DFT results

compound	space group	system	method	remark	calculated band gap [eV]	experimental value
Cs2 Se2 Te1	Cmc21	-	r2SCAN+rVV10	-	1.1	-
Ba1 Ga1 H1 Pb1	P3m1	-	HSE06 hybrid DFT	-	0.0	-
wurtzite InN	P63mc	at 6 GPa	DFT-LDA	-	0.0	InN (P63mc) at ambient pressure: band gap = 0.67 eV
As8 Ge7 Se8 Si1	Fdd2	-	HSE06 hybrid DFT	-	2.2	-
wurtzite aluminium nitride	P63mc	at 15 GPa	GW (G₀W₀@PBE)	-	6.3	AlN (wurtzite, P63mc) at ambient pressure: band gap = 6.1 eV (0 K)
bismuthyl fluoride	Pnma	-	r2SCAN+rVV10	-	3.2	BiOF (P4/nmm): band gap = 3.4 eV
RbIBr2	Pnma	-	DD-r2SCANH with spin-orbit coupling	-	3.8	-
Ag3 Br1 Cu1 I3	R3m	-	HSE06 hybrid DFT	-	2.3	-
F4 K1 Pm1	P4/mmm	-	HSE06 hybrid DFT	4f levels left out	8.9	-
Br4 Se1 W1	P21	-	HSE06 hybrid DFT	-	2.0	-
Au1 Ra1	Cmcm	-	DFT (PBEsol)	-	0.0	-
sinoite (disilicon dinitride oxide)	-	(001) plane strained biaxially by -3%	PBE+D3(BJ)	-	5.5	-
Mo3 S3 Tl1	P63/m	-	HSE06 hybrid DFT	-	0.5	-
rubidium hexachloroantimonate(V)	R-3	-	HSE06 hybrid DFT	-	3.3	-
Cr1 O5 V1	P4/n	-	r2SCAN+U	-	2.0	-
ordered Sc0.5In0.5N	P4/mmm	-	HSE06 hybrid DFT	-	1.6	-